Simulation summary

BaPdAs₂ (Cmcm)
functional: HSE06 hybrid DFT
cell volume V: 372.9 Å³
number of formula units Z: 4

LaAg₃Au (Imm2)
functional: GGA-PBEsol
cell volume V (Z = 2): 209.6 Å³

HfPd₆Sn (Fm-3m)
functional: r2SCAN meta-GGA
cell volume V: 507.5 Å³
number of atoms in the cell: 32
volume per atom: 15.86 Å³

ZnTe (P6₃mc)
functional: GGA-PBEsol
cell volume V: 223.8 Å³
number of formula units Z: 4
volume per atom: 27.98 Å³

LiRuIn2 (Fm-3m)
functional: GGA-PBE
cell volume V (Z = 4): 277.4 Å³

ZrPtPdZn (F-43m)
functional: HSE03
cell volume V: 263.6 Å³
number of atoms in the cell: 16

LiAlI₄ (P-4m2)
functional: rev-vdW-DF2
cell volume V: 204.8 Å³
number of atoms in the cell: 6

ZnCrO₃ (R-3)
functional: r²SCAN+rVV10
cell volume V (hexagonal axes): 291.6 Å³
number of formula units Z: 6

Cd3Zn3Te5Se (Cm)
functional: rVV10
cell volume V: 752.0 Å³
number of formula units Z: 2
volume per atom: 31.33 Å³

LiAgTaNbO₆ (C2)
functional: GGA-PBE
cell volume V: 269.4 Å³
number of atoms in the cell: 20
volume per atom: 13.47 Å³

BaCuAs (I41md)
functional: GGA-PBEsol
cell volume V (Z = 4): 286.5 Å³

Y₃GeN₃O₂ (Fmm2)
functional: CHGNet 0.3.0 (machine-learned potential)
cell volume V (72 atoms): 947.1 Å³
volume per atom: 13.15 Å³